Calculated properties

Within r²SCAN+rVV10, Cs(NH3)OH (C2/m) is found to have a Cs 5p electron count per atom (filled states) of 5.9, a cesium 5p band centre (filled states only, valence band top at zero) of -6.96 eV, an O 2p electron count per atom (filled states) of 5.2, an oxygen 2p band centre (filled states only, valence band top at zero) of -1.13 eV, a N 2p electron count per atom (filled states) of 4.4 and a nitrogen 2p band centre (filled states only, valence band top at zero) of -3.80 eV.